{"formula": "PtCoO₂ (011̄2) (R3̄m)/germanium dioxide (110) (P4₂/mnm) interface", "xc": "r²SCAN+rVV10 with HSE06 band edges", "remark": "this method failed a lab check: a barrier's change between two metals on one substrate", "electron Schottky barrier [eV]": 0.0783, "hole Schottky barrier [eV]": 3.67}
{"formula": "platinum diselenide (0001) (P3̄m1)/strontium metavanadate (100) (Pnma) interface", "xc": "r²SCAN+rVV10 with HSE06 band edges", "remark": "this method failed a lab check: a barrier's change between two metals on one substrate", "electron Schottky barrier [eV]": 0.50, "hole Schottky barrier [eV]": 3.71}
{"formula": "P63/mcm Zr5Ge3(0001) on C2/m As2Te3(001)", "xc": "r²SCAN+rVV10 with HSE06 band edges", "remark": "this method failed a lab check: a barrier's change between two metals on one substrate", "electron Schottky barrier [eV]": 0.23, "hole Schottky barrier [eV]": 0.43}
{"formula": "P63/mmc Mg(10-10) on F-43m BeSe(110)", "xc": "r²SCAN+rVV10 with HSE06 band edges", "remark": "this method failed a lab check: a barrier's change between two metals on one substrate", "electron Schottky barrier [eV]": 1.26, "hole Schottky barrier [eV]": 2.08}
{"formula": "Ru₂Si/zinc telluride (001) interface", "xc": "r²SCAN with HSE06 band edges", "remark": "this method failed a lab check: a barrier's change between two contacts on one III–V crystal; this method failed a lab check: a barrier's change between two nitrides or other such compounds on Si or Ge", "electron Schottky barrier [eV]": 1.53, "hole Schottky barrier [eV]": 0.43}
{"formula": "PdCu₃ (100) (Pm3̄m)/thallium chloride (100) (Pm3̄m) interface", "xc": "r²SCAN+rVV10 with HSE06 band edges", "remark": "this method failed a lab check: a barrier's change between two metals on one substrate", "electron Schottky barrier [eV]": 0.87, "hole Schottky barrier [eV]": 1.39}
{"formula": "Ni₅Ga₃/zinc selenide (001) interface", "xc": "r²SCAN with HSE06 band edges", "remark": "this method failed its lab check", "electron Schottky barrier [eV]": 1.19, "hole Schottky barrier [eV]": 1.10}
{"formula": "tungsten (100) (Im3̄m)/MgSe₂ (100) (Pa3̄) interface", "xc": "r²SCAN+rVV10 with HSE06 band edges", "remark": "this method failed a lab check: a barrier's change between two metals on one substrate", "electron Schottky barrier [eV]": 0.728, "hole Schottky barrier [eV]": 1.94}
{"formula": "P63/mmc Ru(0001) on R3m KNO3(11-20)", "xc": "r²SCAN+rVV10 with HSE06 band edges", "remark": "this method failed a lab check: a barrier's change between two metals on one substrate", "electron Schottky barrier [eV]": 0.510, "hole Schottky barrier [eV]": 4.54}
{"formula": "monolayer HfSe2 on Tl(0001)", "xc": "r²SCAN+rVV10 with HSE06 band edges", "remark": "this method failed a lab check: a barrier's change between two contacts, against spectra", "electron Schottky barrier [eV]": 0.185, "hole Schottky barrier [eV]": 0.951}
{"formula": "silver subfluoride (101̄0) (P3̄m1)/neodymium oxytelluride (103) (I4/mmm) interface", "xc": "r²SCAN+rVV10 with HSE06 band edges", "remark": "this method failed a lab check: a barrier's change between two metals on one substrate; 4f levels left out", "electron Schottky barrier [eV]": 2.05, "hole Schottky barrier [eV]": 0.123}
{"formula": "Pm-3n V3Sn(100) on I-42m Ag2BaGeS4(001)", "xc": "r²SCAN+rVV10 with HSE06 band edges", "remark": "this method failed a lab check: a barrier's change between two metals on one substrate", "electron Schottky barrier [eV]": 0.88, "hole Schottky barrier [eV]": 0.75}
{"formula": "Pt3Pb on 3C-SiC(001)", "xc": "r²SCAN with HSE06 band edges", "remark": "this method failed its lab check", "electron Schottky barrier [eV]": 0.63, "hole Schottky barrier [eV]": 1.59}
{"formula": "Mg2La on β-Ga2O3(001)", "xc": "r²SCAN with HSE06 band edges", "remark": "this method failed its lab check", "electron Schottky barrier [eV]": -0.13, "hole Schottky barrier [eV]": 4.32}
{"formula": "Pd3P on c-BN(110)", "xc": "r²SCAN with HSE06 band edges", "remark": "this method failed its lab check", "electron Schottky barrier [eV]": 3.04, "hole Schottky barrier [eV]": 2.74}
{"formula": "Cmcm TiSi2(010) on I4/mmm Ca4As2O(001)", "xc": "r²SCAN+rVV10 with HSE06 band edges", "remark": "this method failed a lab check: a barrier's change between two metals on one substrate", "electron Schottky barrier [eV]": 0.42, "hole Schottky barrier [eV]": 1.44}
{"formula": "silver (100) (Fm3̄m)/K₃OI (100) (Pm3̄m) interface", "xc": "r²SCAN+rVV10 with HSE06 band edges", "remark": "this method failed a lab check: a barrier's change between two metals on one substrate", "electron Schottky barrier [eV]": 0.773, "hole Schottky barrier [eV]": 1.58}
{"formula": "ScAg4 on InAlAs2(110)", "xc": "r²SCAN with HSE06 band edges", "remark": "this method failed its lab check", "electron Schottky barrier [eV]": 0.14, "hole Schottky barrier [eV]": 1.22}
{"formula": "zirconium disilicide (010) (Cmcm)/Ca₃SiO (100) (Pnma) interface", "xc": "r²SCAN+rVV10 with HSE06 band edges", "remark": "this method failed a lab check: a barrier's change between two metals on one substrate", "electron Schottky barrier [eV]": 0.911, "hole Schottky barrier [eV]": -0.358}
{"formula": "YNi/gallium phosphide (110) interface", "xc": "r²SCAN with HSE06 band edges", "remark": "this method failed its lab check", "electron Schottky barrier [eV]": 1.38, "hole Schottky barrier [eV]": 0.86}
{"formula": "RhPb₂/zinc oxide (101̄0) interface", "xc": "r²SCAN with HSE06 band edges", "remark": "this method failed its lab check", "electron Schottky barrier [eV]": 0.43, "hole Schottky barrier [eV]": 2.07}
{"formula": "zirconium monosilicide (111) (Cmcm)/tellurium (101̄0) (P3₁21) interface", "xc": "r²SCAN+rVV10 with HSE06 band edges", "remark": "this method failed a lab check: a barrier's change between two metals on one substrate", "electron Schottky barrier [eV]": 0.42, "hole Schottky barrier [eV]": -0.01}
{"formula": "NdCd (110) (Pm3̄m)/gadolinium scandate (100) (Pnma) interface", "xc": "r²SCAN+rVV10 with HSE06 band edges", "remark": "this method failed a lab check: a barrier's change between two metals on one substrate; 4f levels left out", "electron Schottky barrier [eV]": 2.09, "hole Schottky barrier [eV]": 4.19}
{"formula": "TaV₂/O-terminated diamond (110) interface", "xc": "r²SCAN with HSE06 band edges", "remark": "this method failed its lab check", "electron Schottky barrier [eV]": 3.99, "hole Schottky barrier [eV]": 1.30}
{"formula": "CuZn(110) on La2SiO5(100) (X1 oxyorthosilicate structure)", "xc": "r²SCAN+rVV10 with HSE06 band edges", "electron Schottky barrier [eV]": 2.96}
{"formula": "magnesium diboride (101̄0) (P6/mmm)/palladium thiophosphate (0001) (P3̄m1) interface", "xc": "r²SCAN+rVV10 with HSE06 band edges", "remark": "this method failed a lab check: a barrier's change between two metals on one substrate", "electron Schottky barrier [eV]": 0.55, "hole Schottky barrier [eV]": 1.98}
{"formula": "carbon (0001) (P6₃/mmc)/strontium hydride (001) (Pnma) interface", "xc": "r²SCAN+rVV10 with HSE06 band edges", "remark": "this method failed a lab check: a barrier's change between two metals on one substrate", "electron Schottky barrier [eV]": 3.71, "hole Schottky barrier [eV]": 0.501}
{"formula": "MgAg (111) (Pm3̄m)/CaMg₂Bi₂ (0001) (P3̄m1) interface", "xc": "r²SCAN+rVV10 with HSE06 band edges", "remark": "this method failed a lab check: a barrier's change between two metals on one substrate", "electron Schottky barrier [eV]": 0.653}
{"formula": "P63/mmc PdTe(10-10) on R-3c RhF3(10-14)", "xc": "r²SCAN+rVV10 with HSE06 band edges", "remark": "this method failed a lab check: a barrier's change between two metals on one substrate", "electron Schottky barrier [eV]": 1.61, "hole Schottky barrier [eV]": 1.59}
{"formula": "PtTe (0001) (R3̄m)/cadmium bromide (0001) (P6₃mc) interface", "xc": "r²SCAN+rVV10 with HSE06 band edges", "remark": "this method failed a lab check: a barrier's change between two metals on one substrate", "electron Schottky barrier [eV]": 0.755, "hole Schottky barrier [eV]": 3.13}
{"formula": "Pt₃Pb/indium phosphide (001) interface", "xc": "r²SCAN with HSE06 band edges", "remark": "this method failed its lab check", "electron Schottky barrier [eV]": 0.43, "hole Schottky barrier [eV]": 0.91}
{"formula": "single-layer h-BN/zirconium nitride (100)", "xc": "r²SCAN+rVV10 with HSE06 band edges", "electron Schottky barrier [eV]": 0.739, "hole Schottky barrier [eV]": 4.882}